Calculated properties

gamma-Ni$_{31}$Si$_{12}$
functional: DFT-LDA
unit cell volume: 442.9 Å³
number of atoms in the cell: 43
volume per atom: 10.30 Å³

Cu$_3$ZrO$_4$ in P$\bar{1}$, #2
functional: r2SCAN meta-GGA
unit cell volume: 892.8 Å³
number of formula units Z: 10

Sc$_2$Rh$_4$ZnIn in R$\bar{3}$m, #166
functional: r2SCAN meta-GGA
cell volume V (hexagonal axes, Z = 3): 374.0 Å³

Cs$_2$Po in Fm$\bar{3}$m, #225
functional: r2SCAN+rVV10
unit cell volume (12 atoms): 738.1 Å³
volume per atom: 61.51 Å³